DFT results

According to r2SCAN+rVV10, the barium gold tin selenide BaAu2SnSe4 [C2221] has a bandgap pressure coefficient αP of -131 meV/GPa, a theoretical V(dE_g/dV) of 4.06 eV, a theoretical slope of the minimum direct gap vs. ln(V/V0) of 3.21 eV and a bulk modulus B of 30.9 GPa.
At the PET-OMat-S (machine-learned potential) level, Hf3VN [Pm-3m] shows a polycrystalline longitudinal sound velocity of 4.786 km s⁻¹, a S-wave velocity of the polycrystalline material of 2.685 km s⁻¹ and a Debye temperature from elastic constants of 345.8 K.
According to r2SCAN+rVV10, the gallium aluminum telluride Ga2AlTe3 [C2/m] has a number of electrons in occupied 5p states per Te atom of 4.2 and a band center ε_5p − E_VBM of occupied Te states of -2.65 eV.
At the r2SCAN meta-GGA level, Sr2PdZn6 [P-3m1] shows a N_4d(EF) of Sr in states/(eV·Sr atom) of 0.67, a N_4d(EF) of Pd in states/(eV·Pd atom) of 0.17 and a N_3d(EF) of Zn in states/(eV·Zn atom) of 0.007.
According to r2SCAN+rVV10, cesium selenocyanate [Pnma] has an average Bader volume of Cs of 37.7 Å^3, an average Bader volume of C of 11.3 Å^3, an average Bader volume of N of 20.9 Å^3 and an average Bader volume of Se of 38.1 Å^3.
At the r2SCAN meta-GGA level, Sr8Rh5 intermetallic [Pm-3m] shows a Drude plasma energy ħΩ_p of 3.27 eV, an RMS Fermi velocity of 3.65 ×10⁵ m/s and a bulk resistivity × electron mean free path of 19.3 ×10⁻¹⁶ Ω m².
At the r2SCAN with HSE06 band edges level, Al on Be's site in CdBeS2 [I-42d] (in the growth that favours it most) shows a ΔEf(q = +1) with the Fermi energy at the VBM of -2.07 eV, a ΔEf(q = 0) with the Fermi energy at the VBM of 1.41 eV and a ΔEf(q = -1) with the Fermi energy at the VBM of 4.98 eV.
According to r2SCAN+rVV10, the barium aluminum arsenide Ba4AlAs4 [P42/nmc] has a theoretical band gap Eg of 0.0 eV.
According to r2SCAN+rVV10, TcCs2Br5Cl [I4mm] has a theoretical Eg^dir of 1.95 eV.
At the HSE06 hybrid DFT level, magnesium antimonate [P42/mnm] shows a HSE06 minimum same-k energy spacing from the lowest conduction band to the next near the conduction band minimum (up to 5 eV) of 2.10 eV.
According to r2SCAN meta-GGA, a neutral Ag vacancy in silver chromium sulfide AgCr2S4 [Fd-3m] (Ag-rich regime) has a ΔEf without atomic relaxation of 1.56 eV and a change in total magnetic moment of -1 Bohr magnetons.
At the r2SCAN meta-GGA level, Ti4Rh3 intermetallic [R-3] shows a V/N of 15 Å³ per atom.
At the r2SCAN meta-GGA level, Ca2Ag2In intermetallic [C2/c] shows an average Bader volume of Ca of 15.6 Å^3, an average Bader volume of Ag of 29.6 Å^3 and an average Bader volume of In of 34.9 Å^3.
According to r2SCAN meta-GGA, ZnSnP2O7 [P-1] has a me* (20° from [1−1−1]) of 0.65 mₑ, a me* (5° from [01−1]) of 3.5 mₑ and a me* (9° from [111]) of 4.4 mₑ.
According to r2SCAN+rVV10, monolayer WSSe (Se side down) on VN(100) has an unrelaxed work of separation W_sep of 0.535 J m-2, a vertical separation dz at the interface of 3.078 angstrom, a WF of the contact of 3.780 eV and a change in vacuum level upon adsorption of the 2D material of 0.803 eV.
According to r2SCAN+rVV10, BaYIn2 intermetallic [P4/mmm] has a modulus of elasticity in shear of 19 GPa and a Young's modulus of 50 GPa.